First-principles data

r²SCAN+rVV10 predicts that CsAgAu₂S₂ [Cmcm] has a mass density of 6.71 g/cm^3 and an energy relative to competing phases of 71 meV/atom. PBE predicts that Cs₃In₄Bi₄ [I4/mmm] has a cell volume per atom of 42 A^3/atom. rVV10 gives SnSb [P3̄m1] a mass density of 6.29 g/cm^3 and a total DOS at the Fermi energy of 0.30 per eV per atom. Experiment gives SnSb (phase not stated) a density of 6.94 g/cm³. r²SCAN+rVV10 gives RbAcSiSe₄ [P2₁/m] a m*_DOS,e of 1.05 m_0, a m*_e along the lightest axis of 0.46 m_0, a m*_e along the heaviest axis of 3.54 m_0, a vertical energy gap from the conduction band edge to the next band up of 0.50 eV, a hole DOS mass of 2.52 m_0 and an effective hole mass m_h* along the direction of smallest mass of 0.23 m_0. r²SCAN+rVV10 predicts that Cs₃Th₂Cl₉ [P6₃/mmc] has a total magnetic moment per atom of 0.0 μB per atom. r²SCAN+rVV10 predicts that MgPdIn [I4mm] has a cell volume per atom of 18 A^3/atom. r²SCAN+rVV10 predicts that RbNbS₃ [Cmc2₁] has a CBM effective mass of 0.98 m_0. r2SCAN predicts that NaBCl₄ [I4̄2m] has a high-frequency dielectric constant of 2.54, a min. optical phonon freq. of 54 cm-1, a frequency of the highest optical mode at the Γ point (LO–TO splitting included) of 712 cm-1 and a frequency of Na vibrating in phase with its periodic images of 105 cm-1. r²SCAN+rVV10 gives GdAlI [P3̄m1] a total magnetic moment per atom of 2.4 μB per atom. PBE+D3(BJ) predicts that an atomically thin sheet of MoPBr [P6₃mc] (4-layer-thick film) has a cleavage energy of 1.1 J m⁻². LDA gives B2 RuGa [Pm-3m] (+2% biaxial strain in the (110) plane, other dimensions held) a softest optical mode frequency at q = 0 (negative if unstable) of 188.8 cm-1. MACE-MPA-0 (machine-learned potential) predicts that ordered Hf₀.₅Zr₀.₅B [P4/mmm] has a formation energy of -0.4 eV per atom. r2SCAN gives MnCrMoO₆ [P4₂nm] a mass density of 5.47 g/cm^3, an energy relative to competing phases of 18 meV/atom and an E_coh per atom of 5.44 eV per atom. r2SCAN predicts that NaPd₂CuZn₂ [Cmmm] has a mass density of 7.28 g/cm^3, an E_coh per atom of 3.00 eV per atom and a total DOS at the Fermi energy of 0.232 per eV per atom. r²SCAN+U predicts that K₃CrF₆ [Fm3̄m] has a mass density of 2.84 g/cm^3. r2SCAN gives C14 CaAl2 [P63/mmc] a formation energy of -0.3 eV per atom. Experimentally, CaAl2 (Fd-3m) has a formation enthalpy of -100 kJ/mol. r²SCAN+rVV10 gives WTe₂ [P3̄m1] a cell volume per atom of 26 A^3/atom. linear response in r²SCAN gives ScMo₂B₆ [R3̄m] a λ_ep (r2SCAN) of 0.70. r2SCAN predicts that Ca₃WO₆ [R3̄] has a B_0 of 119 GPa. PBEsol predicts that ordered Ga₀.₅Al₀.₅Sb [P4̄m2] has a C33 of 81.18 GPa, a C44 of 38.19 GPa, a VRH Poisson's ratio of 0.260, a hardness (Vickers, empirical estimate) of 4.559 GPa, a polycrystalline longitudinal sound velocity of 4.365 km/s and a transverse acoustic velocity v_T in polycrystalline form of 2.485 km/s. In the lab, Ga0.5Al0.5Sb (alloy, F-43m) shows a Knoop hardness of 335 kgf/mm² (polycrystal). r²SCAN+rVV10 gives ZrCu₃Hg₅ [I4mm] a total magnetic moment per atom of 0.0 μB per atom. PBEsol predicts that β-HgS [F4̄3m] has a B_0 of 60 GPa. When HgS (phase not stated) is measured, the bulk modulus is 68.6 GPa. PET-OMAD-S (machine-learned potential) predicts that TiAgGa₂ [P4/mmm] (remark: without LO-TO splitting) has a highest-frequency Γ mode without LO–TO splitting of 242 cm-1. r²SCAN+rVV10 predicts that tetragonal YOCl [P4/nmm] has a mass density of 4.66 g/cm^3, an energy relative to competing phases of -109 meV/atom and an E_coh per atom of 6.32 eV per atom. PBEsol with the coupling to phonons predicts that CaC₆ [R3̄m] has an electronic heat capacity coefficient γ_el of 6.25 mJ/(mol K²). PBEsol predicts that AuCu3-type YIn₃ has a softest optical mode frequency at q = 0 (negative if unstable) of 94.42 cm-1, an electron-phonon coupling constant λ of 0.473 and a conduction-electron mean free path at 300 K of 9.609 nm. PBEsol+DMFT at 600 K predicts that Tl₂CoPdF₆ [P4/mmm] (double counting: following, kelvin: 600) has a magnetic-ion share of the DMFT DOS at the gap edge where that share is smaller (0 if gapless or if a wide band sets the gap) of 82 %. r2SCAN gives TiVB2 [P4/mmm] a formation energy of -0.4 eV per atom. PET-OMAD-S (machine-learned potential) gives TiAu2Al [Fm-3m] (remark: without LO-TO splitting) a highest-frequency Γ mode without LO–TO splitting of 227 cm-1. r²SCAN+U gives BaMo₂O₄ [Cmcm] a mass density of 6.90 g/cm^3. PBEsol+DMFT at 600 K with a fixed double counting gives Ni₃Co₃S₈ [R3̄m] a magnetic-ion share of the DMFT DOS at the gap edge where that share is smaller (0 if gapless or if a wide band sets the gap) of 0.0 %. PBEsol gives RbAlSiS₄ [I222] a mass density of 2.34 g/cm^3.